We ran DFT-r2SCAN on Nb₃Mo₃AlSn [R3] and found that its Sn 5s PDOS per atom integrated over occupied states is 1.2, its centroid of the occupied Sn 5s PDOS (E_F = 0) is -8.57 eV, its Sn 5p PDOS per atom integrated over occupied states is 2.8 and its centroid of the occupied Sn 5p PDOS (E_F = 0) is -3.41 eV.